{"formula": "Tc (0001) [P6_3/mmc]/NbSe2 (0001) [P6_3/mmc] junction", "xc": "r²SCAN+rVV10", "work of separation [J/m²]": 2.02, "shortest distance across [Å]": 2.51, "contact potential [eV]": -0.84}
{"formula": "V (100) [Im-3m]/PmPo (100) [Fm-3m] junction", "xc": "r²SCAN+rVV10", "work of separation [J/m²]": 1.68, "shortest distance across [Å]": 2.79, "contact potential [eV]": 0.905}
{"formula": "Fm-3m Al(110) on Cmcm HfTe5(010)", "xc": "r²SCAN+rVV10", "work of separation [J/m²]": 0.45, "shortest distance across [Å]": 2.69, "contact potential [eV]": -0.43}
{"formula": "Os(0001) on MoN(10−10) (δ-MoN structure)", "xc": "r²SCAN+rVV10", "work of separation [J/m²]": 3.62, "work of adhesion (at most twice the metal's surface energy) [J/m²]": 3.62, "contact angle [degrees]": 90.3, "spacing [Å]": 1.88}
{"formula": "I-42d ZnGeAs2(110) on P4mm BaTiO3(110)", "xc": "r²SCAN+rVV10", "work of separation [J/m²]": 1.09, "shortest distance across [Å]": 1.87, "interface dipole [eV]": 1.65}
{"formula": "Si-terminated RuSi (111) (caesium chloride structure) with an AgMg (110) overlayer", "xc": "r²SCAN+rVV10", "work of separation [J/m²]": 2.02, "work of adhesion (at most twice the metal's surface energy) [J/m²]": 2.02, "contact angle [degrees]": 32, "spacing [Å]": 1.97}
{"formula": "Pm-3m HfRu(110) on P63/mmc Hf(0001)", "xc": "r²SCAN+rVV10", "work of separation [J/m²]": 4.19, "shortest distance across [Å]": 2.63, "contact potential [eV]": -0.133}
{"formula": "SrS2 (112) [I4/mcm]/LaYO3 (100) [Pnma] junction", "xc": "r²SCAN+rVV10", "work of separation [J/m²]": 1.45, "shortest distance across [Å]": 2.32, "interface dipole [eV]": -0.345}
{"formula": "MoO2 (10-1) [P2_1/c]/SnSe (010) [Cmcm] junction", "xc": "r²SCAN+rVV10", "remark": "this method failed a lab check: work of separation", "work of separation [J/m²]": 0.28}
{"formula": "Li (100) [Im-3m]/CdO (100) [Fm-3m] junction", "xc": "r²SCAN+rVV10", "remark": "this method failed a lab check: work of separation", "work of separation [J/m²]": 1.95}
{"formula": "AgAlS2 (101) [I-42d]/BaTiO3 (11-20) [R3m] junction", "xc": "r²SCAN+rVV10", "work of separation [J/m²]": 0.977, "shortest distance across [Å]": 1.75, "interface dipole [eV]": 1.10}
{"formula": "NiAs (10-10) [P6_3/mmc]/Pd16S7 (110) [I-43m] junction", "xc": "r²SCAN+rVV10", "work of separation [J/m²]": 2.24, "shortest distance across [Å]": 2.39}
{"formula": "RuB2 (110) [Pmmn]/Au (100) [Fm-3m] junction", "xc": "r²SCAN+rVV10", "work of separation [J/m²]": 2.76, "shortest distance across [Å]": 2.16, "contact potential [eV]": 0.120}
{"formula": "Al-terminated AlB2 (0001) (aluminium diboride structure) with a TiAl (101) overlayer", "xc": "r²SCAN+rVV10", "remark": "this method failed its lab check", "work of separation [J/m²]": 3.01, "work of adhesion (at most twice the metal's surface energy) [J/m²]": 3.01, "contact angle [degrees]": 62}
{"formula": "CuAl2 (211) [I4/mcm]/KBiS2 (10-14) [R-3m] junction", "xc": "r²SCAN+rVV10", "remark": "this method failed a lab check: work of separation", "work of separation [J/m²]": 0.88}
{"formula": "Nb (111) [Im-3m]/BaCu2S2 (001) [Pnma] junction", "xc": "r²SCAN+rVV10", "remark": "this method failed a lab check: work of separation", "work of separation [J/m²]": 3.42}